[PBEsol] Ti4CN2O (P2/m, no. 10): conventional cell volume (8 atoms) = 76.08 Å³, volume per atom = 9.510 Å³
[rev-vdW-DF2] rhombohedral Bi2Se3 (R-3m, no. 166): conventional cell volume (hexagonal axes, 15 atoms) = 434.7 Å³
[SCAN+rVV10] NbAlSn2O6 (Pmm2, no. 25): conventional cell volume = 124.2 Å³, number of formula units Z = 1
[r2SCAN+rVV10] Tl2CaCeS4 (P2/m): conventional cell volume (Z = 1) = 211.6 Å³
[r2SCAN] Ti4V2N3S3 (C2/c): conventional cell volume = 574.6 Å³, number of atoms in the cell = 48
[HSE06] B2PS (P-3m1): conventional cell volume (8 atoms) = 110.5 Å³
[LDA] FeScGe (P-62m, no. 189): conventional cell volume = 128.9 Å³, number of formula units Z = 3, volume per atom = 14.32 Å³
[MS-B86bl] PdPt2Fe (Pmmm, no. 47): conventional cell volume = 57.14 Å³, number of formula units Z = 1
[r2SCAN] Pt2Si3 (P63/mmc): conventional cell volume (10 atoms) = 159.0 Å³, volume per atom = 15.90 Å³
[SevenNet-0 (machine-learned potential)] TaBiBa2O6 (P4/mmm, no. 123): conventional cell volume (Z = 1) = 163.0 Å³
[r2SCAN] BaLaO (P4/nmm): conventional cell volume (6 atoms) = 234.3 Å³
[r2SCAN] defect chalcopyrite Ga2ZnS4: conventional cell volume (Z = 2) = 293.4 Å³, volume per atom = 20.96 Å³
[PBEsol] Lu2Cu2SrPbSe6 (Amm2): conventional cell volume (Z = 2) = 544.9 Å³
[r2SCAN+rVV10] C15H17AuBrN5 (P-1): conventional cell volume (78 atoms) = 826.0 Å³
[r2SCAN] GaYBa2O5 (P2_1/c, no. 14): conventional cell volume = 594.7 Å³, number of formula units Z = 4
[MACE-MPA-0 (machine-learned potential)] In2Sc2YN5 (R-3m, no. 166): conventional cell volume (hexagonal axes, Z = 3) = 381.7 Å³